| formula | symmetry | functional | width of the hyperbolic frequency range [eV] | avg. Im ε$_{inter}$ for λ from 800 to 2500 nm |
|---|---|---|---|---|
| tetragonal intermetallic La$_2$Pd$_3$InGa$_4$ | P$\bar{4}$m2 | DFT (r2SCAN) | 0.00 | 35 |